formula & space group & method & result \\
\hline
Al₂Cu₅Mg & I4₁/amd, #141 & r2SCAN & mean Mg Bader volume 5.1 Å3; mean Cu Bader volume 15.9 Å3; mean Al Bader volume 9.5 Å3 \\
C14H38N8NiO12 & P-1 & r2SCAN+rVV10 & mean N Bader volume 13.7 Å3; mean H Bader volume 4.1 Å3; mean Ni Bader volume 9.0 Å3; mean C Bader volume 7.7 Å3; mean O Bader volume 16.5 Å3 \\
Ga₂Cr₃MoC₂ & P3m1, #156 & r2SCAN & mean Mo Bader volume 13.8 Å3; mean Cr Bader volume 9.8 Å3; mean Ga Bader volume 17.5 Å3; mean C Bader volume 10.0 Å3 \\
In₆Pd₃Ca & P2₁/m, #11 & r2SCAN & mean Ca Bader volume 14.3 Å3; mean Pd Bader volume 22.8 Å3; mean In Bader volume 22.6 Å3 \\
PdNiHf₄ & P4/mcc, #124 & r2SCAN & mean Hf Bader volume 18.1 Å3; mean Ni Bader volume 18.2 Å3; mean Pd Bader volume 21.2 Å3 \\
GaAu₂AgSr & I4̄m2, #119 & r2SCAN & mean Sr Bader volume 19.1 Å3; mean Ag Bader volume 20.4 Å3; mean Au Bader volume 27.1 Å3; mean Ga Bader volume 18.0 Å3 \\
Ga₃CoNd₈ & P6₃mc, #186 & r2SCAN & mean Nd Bader volume 25.0 Å3; mean Co Bader volume 28.1 Å3; mean Ga Bader volume 34.7 Å3 \\
Pt₄Sr₂Ge₃Si & P4̄m2, #115 & r2SCAN & mean Sr Bader volume 17.4 Å3; mean Pt Bader volume 24.0 Å3; mean Ge Bader volume 16.2 Å3; mean Si Bader volume 14.1 Å3 \\
BaIn2P2 & P21/c & r2SCAN+rVV10 & mean Ba Bader volume 28.2 Å3; mean In Bader volume 23.0 Å3; mean P Bader volume 31.5 Å3 \\
HeAs₂O₃ & Fd3̄m, #227 & r2SCAN+rVV10 & mean He Bader volume 10.1 Å3; mean As Bader volume 17.4 Å3; mean O Bader volume 14.0 Å3 \\
Ga₃Zn₃Ag₂ & C2/m, #12 & r2SCAN & mean Ag Bader volume 18.7 Å3; mean Zn Bader volume 14.9 Å3; mean Ga Bader volume 16.7 Å3 \\
Cs2NiU3O12 & R-3m & r2SCAN+U & mean Cs Bader volume 38.0 Å3; mean Ni Bader volume 6.6 Å3; mean U Bader volume 14.2 Å3; mean O Bader volume 15.2 Å3 \\